First-principles data

Task: estimate the PET-OMat-S (machine-learned potential) result for tetragonal B₂Co₂Y in #139.
Answer: unit cell volume (Z = 2) 118.6 Å³

Task: estimate the LDA result for tetragonal Cd₂Ta₃ in #127.
Answer: cell volume (Z = 2) 182.6 Å³

Q: What does PBEsol give for tetragonal BiGeS₄Sb in #119?
A: The unit cell volume (Z = 2) is 323.5 Å³ and the volume per atom is 23.10 Å³.

Task: estimate the r²SCAN+D3 result for HoB2 in P6/mmm.
Answer: unit-cell volume 35.22 Å³ and number of atoms in the cell 3

Task: estimate the MACE-MPA-0 (machine-learned potential) result for tetragonal O₂PbTeTi in #107 (remark: doubtful: it relaxed to a cell whose proportions differ from the given one's by over 8%).
Answer: volume of the conventional unit cell 185.1 Å³ and number of formula units Z 2

Task: estimate the r2SCAN result for trigonal AuInPdSn in #156.
Answer: unit-cell volume (4 atoms) 84.77 Å³ and volume per atom 21.19 Å³

Task: estimate the HSE06 result for cubic BN in #216.
Answer: unit cell volume 46.58 Å³ and number of formula units Z 4

Q: What does r2SCAN give for Ge5Si in Imm2?
A: The unit cell volume is 267.9 Å³ and the number of formula units Z is 2.